Q: What does DFT-PBEsol give for PdSSe in P21/c, No. 14?
A: The unit-cell volume is 236.3 Å³ and the number of formula units Z is 4.

Q: What does EAM (force field) give for the Co-Pd-Ni compound CoPdNi4 in Cmmm, No. 65?
A: The unit-cell volume is 140.1 Å³, the number of atoms in the cell is 12 and the volume per atom is 11.67 Å³.

Task: estimate the DFT-r2SCAN result for LaSbBr6 in P3.
Answer: unit-cell volume 276.8 Å³ and number of formula units Z 1

Task: estimate the r2SCAN+rVV10 result for Ba5In2As6 in Pbam.
Answer: unit-cell volume 833.6 Å³ and number of atoms in the cell 26

Task: estimate the PET-OMat-S (machine-learned potential) result for Li3Cu3PAs in P3m1.
Answer: unit-cell volume 110.6 Å³ and number of atoms in the cell 8

Task: estimate the DFT-r2SCAN result for the Ca-Pt-Au compound Ca3PtAu4 in P-6, No. 174.
Answer: unit-cell volume 177.0 Å³ and number of atoms in the cell 8

Q: What does DFT-r2SCAN give for yttrium tin nitride (Y3SnN) in P63/mmc, No. 194?
A: The unit-cell volume (10 atoms) is 226.3 Å³ and the volume per atom is 22.63 Å³.

Q: What does DFT-PBE give for ScInGaN3 in Imm2?
A: The unit-cell volume (Z = 2) is 138.4 Å³.

Task: estimate the r2SCAN+rVV10 result for 4Hb-TaS2 in P63/mmc.
Answer: unit-cell volume 232.1 Å³ and number of atoms in the cell 12

Task: estimate the rSCAN result for rubidium hexafluorostannate in P-3m1, No. 164.
Answer: unit-cell volume 149.0 Å³ and number of formula units Z 1

Q: What does DFT-r2SCAN give for hafnium tantalum molybdenum carbide (HfTa2MoC3) in R3m, No. 160?
A: The unit-cell volume (hexagonal axes) is 259.5 Å³ and the number of atoms in the cell is 21.

Task: estimate the r2SCAN+rVV10 result for B2C4CsN in Amm2, No. 38.
Answer: unit-cell volume (32 atoms) 467.2 Å³

Q: What does DFT-r2SCAN give for LaRb2S4Sb in Cm, No. 8?
A: The unit-cell volume is 479.0 Å³, the number of atoms in the cell is 16 and the volume per atom is 29.94 Å³.

Q: What does AM05 give for the Zr-Ir-Sn-Al compound Zr2Ir2SnAl in P-6m2, No. 187?
A: The unit-cell volume (6 atoms) is 103.7 Å³.

Q: What does r2SCAN+rVV10 give for Ga4HgSb4Se in R3m, No. 160?
A: The unit-cell volume (hexagonal axes, Z = 3) is 855.6 Å³.

Task: estimate the MACE-MPA-0 (machine-learned potential) result for AlAs5GaInSb2 in Cm, No. 8.
Answer: unit-cell volume (Z = 2) 567.1 Å³